Simulation summary

At the r2SCAN+rVV10 level, Sn-119 Mossbauer data on triclinic NaSn(C2O4)F·H2O (space group P-1) shows a δ_IS (Sn, rel. to CaSnO3 or SnO2) of 3.22 mm/s, a ΔE_Q(Sn) of 2.15 mm/s, a tin electric field gradient (V_zz) of -25.8 ×10²¹ V/m² and an electric field gradient asymmetry η at the tin nucleus of 0.18.
According to DFT (r2SCAN), Sn-119 Mossbauer data on cubic Ir1 Mn1 Ru1 Sn1 (space group F-43m) has a δ_IS (Sn, rel. to CaSnO3 or SnO2) of 1.12 mm/s, a ΔE_Q(Sn) of -0.08 mm/s, a tin electric field gradient (V_zz) of 1.00 ×10²¹ V/m² and an electric field gradient asymmetry η at the tin nucleus of 0.00.
According to DFT (r2SCAN), Sn-119 Mossbauer data on orthorhombic Pd4 Sb3 Sn1 (space group Imm2) has a δ_IS (Sn, rel. to CaSnO3 or SnO2) of 2.04 mm/s, a ΔE_Q(Sn) of -0.56 mm/s, a tin electric field gradient (V_zz) of 6.79 ×10²¹ V/m² and an electric field gradient asymmetry η at the tin nucleus of 0.04.
According to r2SCAN+rVV10, Sn-119 Mossbauer data on triclinic SnC5ONH4SCl (space group P-1) has a δ_IS (Sn, rel. to CaSnO3 or SnO2) of 3.43 mm/s, a ΔE_Q(Sn) of 2.10 mm/s, a tin electric field gradient (V_zz) of -24.8 ×10²¹ V/m² and an electric field gradient asymmetry η at the tin nucleus of 0.36.
According to DFT (r2SCAN), the 119Sn Mössbauer spectrum of SnVF4 (space group Cmmm) has a δ_IS (Sn, rel. to CaSnO3 or SnO2) of 4.54 mm/s, a ΔE_Q(Sn) of 0.11 mm/s, a tin electric field gradient (V_zz) of -1.21 ×10²¹ V/m² and an electric field gradient asymmetry η at the tin nucleus of 0.91.
According to DFT (r2SCAN), Sn-119 Mossbauer data on orthorhombic Ba3 In9 Sn2 (space group Immm) has a δ_IS (Sn, rel. to CaSnO3 or SnO2) of 2.54 mm/s, a ΔE_Q(Sn) of 1.08 mm/s, a tin electric field gradient (V_zz) of -12.8 ×10²¹ V/m² and an electric field gradient asymmetry η at the tin nucleus of 0.32.
At the DFT (r2SCAN) level, Sn-119 Mossbauer data on orthorhombic ordered CaSn0.5Ge0.5 (space group Amm2) shows a δ_IS (Sn, rel. to CaSnO3 or SnO2) of 1.92 mm/s, a ΔE_Q(Sn) of 1.65 mm/s, a tin electric field gradient (V_zz) of -19.0 ×10²¹ V/m² and an electric field gradient asymmetry η at the tin nucleus of 0.56.
At the r2SCAN+rVV10 level, Sn-119 Mossbauer data on orthorhombic Ca2 S4 Sn1 (space group Cmmm) shows a δ_IS (Sn, rel. to CaSnO3 or SnO2) of 1.08 mm/s, a ΔE_Q(Sn) of -0.16 mm/s, a tin electric field gradient (V_zz) of 1.94 ×10²¹ V/m² and an electric field gradient asymmetry η at the tin nucleus of 0.39.
At the DFT (r2SCAN) level, Sn-119 Mossbauer data on hexagonal Cu6 Ga1 Sn1 (space group P-6m2) shows a δ_IS (Sn, rel. to CaSnO3 or SnO2) of 1.50 mm/s and a ΔE_Q(Sn) of 0.05 mm/s.
At the DFT (r2SCAN) level, Sn-119 Mossbauer data on trigonal Ba1 La1 Mg2 Sn2 (space group P-3m1) shows a δ_IS (Sn, rel. to CaSnO3 or SnO2) of 1.80 mm/s, a ΔE_Q(Sn) of -0.02 mm/s, a tin electric field gradient (V_zz) of 0.27 ×10²¹ V/m² and an electric field gradient asymmetry η at the tin nucleus of 0.00.
At the DFT (r2SCAN) level, the 119Sn Mössbauer spectrum of BaSnGe (space group P3m1) shows a δ_IS (Sn, rel. to CaSnO3 or SnO2) of 2.15 mm/s, a ΔE_Q(Sn) of 1.05 mm/s, a tin electric field gradient (V_zz) of -12.7 ×10²¹ V/m² and an electric field gradient asymmetry η at the tin nucleus of 0.00.
At the DFT (r2SCAN) level, Sn-119 Mossbauer data on monoclinic Ir1 Li4 O6 Sn1 (space group C2) shows a δ_IS (Sn, rel. to CaSnO3 or SnO2) of 0.43 mm/s, a ΔE_Q(Sn) of -0.32 mm/s, a tin electric field gradient (V_zz) of 3.81 ×10²¹ V/m² and an electric field gradient asymmetry η at the tin nucleus of 0.14.
According to DFT (r2SCAN), Sn-119 Mossbauer data on hexagonal Rh6 Sb1 Sn3 Sr1 (space group P-6m2) has a δ_IS (Sn, rel. to CaSnO3 or SnO2) of 1.69 mm/s, a ΔE_Q(Sn) of -1.10 mm/s, a tin electric field gradient (V_zz) of 12.6 ×10²¹ V/m² and an electric field gradient asymmetry η at the tin nucleus of 0.59.
According to DFT (r2SCAN), Sn-119 Mossbauer data on hexagonal Ca1 Rh1 Sn1 (space group P-62m) has a δ_IS (Sn, rel. to CaSnO3 or SnO2) of 1.79 mm/s, a ΔE_Q(Sn) of 0.68 mm/s, a tin electric field gradient (V_zz) of -8.23 ×10²¹ V/m² and an electric field gradient asymmetry η at the tin nucleus of 0.02.
According to DFT (r2SCAN), Sn-119 Mossbauer data on orthorhombic Ba8 Pt2 Rh1 Sn1 (space group Cmmm) has a δ_IS (Sn, rel. to CaSnO3 or SnO2) of 2.20 mm/s, a ΔE_Q(Sn) of 1.29 mm/s, a tin electric field gradient (V_zz) of 13.5 ×10²¹ V/m² and an electric field gradient asymmetry η at the tin nucleus of 0.99.